Crystal	Symmetry	Case	Method	Remark	a-axis lattice thermal conductivity of a single 100 nm grain [W m⁻¹ K⁻¹]	Phonon thermal conductivity in the b direction inside one 100 nm grain [W m⁻¹ K⁻¹]	Lattice thermal conductivity along the c axis within a single 100 nm grain [W m⁻¹ K⁻¹]
B2S2O9	C2	at 300 K	r²SCAN+rVV10	-	12	13	2.3
RbGaPH	P3m1	at 300 K	r2SCAN meta-GGA	-	2.6	2.6	1.6
SmPS	Pnma	at 600 K	r2SCAN meta-GGA	-	2.5	3.3	1.2
Sr2BiIn3O8	R3m	at 300 K	r2SCAN meta-GGA	-	2.9	2.9	2.3
ordered MgSe0.5S0.5	R-3m	at 300 K	r2SCAN meta-GGA	-	4.3	4.3	3.7
Na6MnS4	P63mc	at 300 K	r2SCAN meta-GGA	-	1.2	1.2	1.3
La4NiCo3O12	P-1	at 300 K	r²SCAN+U	-	3.2	3.0	2.4
RhSb3S8	R-3m	at 300 K	r²SCAN+rVV10	metallic, and in good metals electrons carry most of the heat; the lattice part leaves out scattering by electrons, so may be too high	5.3	5.3	0.80
SnGeTe3	P-31m	at 300 K	r²SCAN+rVV10	metallic, and in good metals electrons carry most of the heat; the lattice part leaves out scattering by electrons, so may be too high	1.7	1.7	0.65
MnSe2O5	Pbcn	at 300 K	r²SCAN+U	-	1.6	1.2	1.5
ZnAs2O4	P42/mbc	at 300 K	r2SCAN meta-GGA	-	1.5	1.5	3.9
KAuSe2	P4/mbm	at 300 K	r²SCAN+rVV10	-	0.64	0.64	6.0